First-principles data

| formula | space group | system | functional | remark | result | experiment |
|---|---|---|---|---|---|---|
| HfNiAl5 | P4/mmm | neutral H interstitial, 28-atom cell, from the pure elements | r2SCAN+rVV10 | - | formation enthalpy 0.17 eV | - |
| Ca₂Cu₃Ga₂ | C2/m, monoclinic | - | r2SCAN | - | mean atomic volume 18.9 Å³/atom | - |
| Pb₂O₃ | Cmcm, orthorhombic | - | r2SCAN+rVV10 | without LO-TO splitting | highest optical phonon frequency at Γ 551 1/cm | - |
| CsNiPdF₆ | C2, monoclinic | - | r2SCAN+U | - | density-of-states mass of conduction electrons 11 mₑ; effective DOS Nc (T = 300 K) 8.9e+20 per cm³; ΔE to next CB (same spin) 3.79 eV; ΔE from CBM to opposite-spin CBM 0.50 eV; mh 19 mₑ; hole density-of-states effective mass 10 mₑ | - |
| TlCeVCl₆ | P-31c, trigonal | - | HSE06 | - | magnitude of the largest V magnetic moment within atomic spheres 2.50 Bohr magnetons; magnitude of the largest Ce magnetic moment within atomic spheres 0.99 Bohr magnetons | - |
| Sc3Hf4N8 | C2/m | - | r2SCAN | - | mean atomic volume 12.1 Å³/atom | - |
| CaMnBi₂ | P4/nmm, tetragonal | - | r2SCAN+rVV10 | - | total magnetic moment per atom 0.00 Bohr magnetons per atom | - |
| K₂WCl₂F₄ | C2/m, monoclinic | - | r2SCAN+U shifted to the HSE06 gap | - | calculated absorption onset energy minus bandgap 1.44 eV; photon energy at which the direct absorption coefficient reaches 10 μm⁻¹ 5.95 eV; direct-transition absorption coefficient α(589 nm) 0.00 per μm; maximum theoretical PV efficiency for a 0.5-micrometer-thick absorber (direct absorption only) 0.8 % | - |
| InGaN₂ | Pmc2₁, orthorhombic | silicon atom occupying a gallium lattice site, in equilibrium with the host's decomposition products | r2SCAN with HSE06 band edges | further charges may be stable | E_form (EF at midgap) -0.82 eV | - |
| Sc₄NiRh | C2/c, monoclinic | - | r2SCAN | - | intraband plasma frequency 2.19 eV; root-mean-square Fermi velocity 2.02 ×10⁵ m/s; product of resistivity and mean free path 22.8 ×10⁻¹⁶ Ω m²; plasma frequency along the direction where it is lowest 1.58 eV; largest principal value of ωp 2.75 eV; product of resistivity and electron mean free path along the most favourable axis 15.6 ×10⁻¹⁶ Ω m² | - |
| corundum-type V2O3 | R-3c | - | WC | - | total magnetic moment per atom 0.50 Bohr magnetons per atom | - |
| Sr₂MnWO₆ | P2₁/c, monoclinic | - | r2SCAN+U | - | E above hull 0.0 meV atom⁻¹; crystal density 6.53 g/cc | Sr2MnWO6 (cubic, (NH4)3FeF6 type, Fm-3m): density = 6.59 g/cm³ (calculated from lattice constant) |